{"formula": "UPS", "sg": "P4/nmm, #129", "xc": "DFT-HSE06", "remark": "doubtful", "unit cell volume [Å³]": 119.2, "number of atoms in the cell": 6}
{"formula": "TlTaO3", "sg": "I4_1md, #109", "xc": "DFT-r2SCAN", "unit cell volume [Å³]": 604.4, "number of atoms in the cell": 40, "volume per atom [Å³]": 15.11}
{"formula": "HgSe", "sg": "I-43m", "xc": "DFT-r2SCAN", "unit cell volume (16 atoms) [Å³]": 606.0}
{"formula": "MgSc2Ir", "sg": "Fm-3m", "xc": "r2SCAN+SOC", "unit cell volume [Å³]": 296.0, "number of atoms in the cell": 16}